DFT results

[DFT-r2SCAN] cubic AgAlCr₄S₈ (space group F4̄3m): 1D u_rms(Ag) at 298 K = 0.104 Å, 1D u_rms(Al) at 298 K = 0.081 Å, 1D u_rms(Cr) at 298 K = 0.078 Å, 1D u_rms(S) at 298 K = 0.082 Å
[DFT-r2SCAN] cubic TiNbMo₂ (space group Fm3̄m): ħω_p = 7.70 eV, r.m.s. Fermi speed = 5.67 ×10⁵ m/s, product of resistivity and mean free path = 5.22 ×10⁻¹⁶ Ω m²
[DFT-PBEsol] WMoS₃Se, neutral S vacancy (site 3 of 3) in a sheet, supercell size: 36 atoms, reference: pure elements: energy of formation = 3.19 eV
[r²SCAN+rVV10] NaCl(100) (Fm3̄m) on Si(100) (Fd3̄m), coincidence cell 2: W_sep = 0.301 J/m², minimum interfacial distance = 2.28 Å, interfacial dipole energy = -1.33 eV
[DFT-r2SCAN] orthorhombic MgCuAs₂ (space group Fmmm): shortest As–As bond length = 2.42 Å, closest Cu–As contact distance = 2.51 Å, closest Mg–As contact distance = 2.74 Å
[DFT-r2SCAN] rhombohedral FrSr₂AtO₆ (space group R3): density of states effective mass for electrons = 0.88 m_e, conduction-band effective DOS at 300 K = 2.1e+19 cm⁻³, energy separation to the next conduction band = 3.82 eV, valence-band hole effective mass = 15 m_e, hole DOS effective mass = 14 m_e, 300 K effective density of valence-band states NV = 1.4e+21 cm⁻³
[r²SCAN+rVV10] Rb2TiCl5F (space group I4mm): ab-plane hole mass = 2.0 m_e, hole effective mass along the c axis = 1.8 m_e
[r²SCAN+rVV10] Cu(111) on a Mo₂C(110) (ζ-Fe2N type) substrate: W_sep = 3.31 J/m², min(W_sep, 2γ_metal) = 3.31 J/m², contact angle θ = 38.4 °, interfacial separation = 1.76 Å [experiment: Cu on Mo2C: work of adhesion 2.5 J/m² (1373 K, liquid metal, nonreactive, contact angle)]
[r²SCAN+rVV10] αII-vanadium oxyphosphate: aa component of the lattice thermal conductivity tensor at 300 K (BTE with r2SCAN force constants) = 13.38 W m-1 K-1, r2SCAN lattice thermal conductivity κL in the b direction at 300 K from the phonon Boltzmann equation = 13.38 W m-1 K-1, lattice thermal conductivity along the c axis at 300 K (BTE, r2SCAN) = 3.86 W m-1 K-1, phonon mean free path at which the normalized cumulative κL reaches 0.5 (BTE with r2SCAN, T = 300 K) = 38.8 nm, isotope-pure κph at T = 300 K, averaged over directions (BTE, r2SCAN) = 10.22 W m-1 K-1, four-phonon scattering rate of heat-carrying phonons normalized to their total rate at 300 K (Boltzmann equation, r2SCAN functional) = 8.3 %
[DFT-r2SCAN] orthorhombic BaSr₃Si₂ (space group Pmc2₁): total (electronic + ionic) dielectric constant = 29.3
[DFT-r2SCAN] pre-perovskite PTO(100) (space group I4/m), top layer Pb (out of PbO), then O, O, O (out of PbO) and PbTi, from the bulk band edges: surface EA = 2.58 eV
[DFT-r2SCAN] ScRuIrSn (space group F-43m): shear modulus of elasticity = 109 GPa, tensile modulus = 276 GPa, Poisson ratio (ν) = 0.27, theoretical density = 11.7 g cm⁻³, bulk modulus under hydrostatic loading = 198 GPa, Ranganathan–Ostoja-Starzewski anisotropy index = 0.03
[DFT-r2SCAN] TiSnSe2 (space group R-3m) (remark: metallic, and in good metals electrons carry most of the heat): K/G = 2.34, compressional wave velocity = 3.66 km s⁻¹, S-wave velocity VS = 1.91 km s⁻¹, average sound velocity = 2.14 km s⁻¹, θD = 220 K, κ_min = 0.50 W m-1 K-1
[r²SCAN+D4] Ta4C3S2 (space group P-3m1): net magnetization = 0.00 Bohr magnetons per atom
[r²SCAN with HSE06 band edges] GeIrSe (space group P21), F on Se's site, site 2a at 0.34 0.26 0.94: zero-phonon line (ZPL) for electron capture at q = 0 = 0.70 eV, reorganization energy for electron capture by the q = 0 defect = 0.31 eV, mean energy of the phonons coupled to electron capture by a center of charge 0 = 20 meV, Huang–Rhys factor (lower bound) for electron capture in the 0 charge state = 15.4, classical NMP barrier (e⁻ capture, initial charge state 0) = 0.12 eV, emission peak energy for radiative electron capture in charge state 0 = 0.38 eV
[DFT-HSE06] hexagonal Mn₄GeC₂As (space group P6̄m2): average DOS within approximately ±0.2 eV of the Fermi level = 0.372 states/eV per atom, spin polarization near the Fermi level = 16.51 %, highest spin magnetic moment among all atomic sites = 3.713 μ_B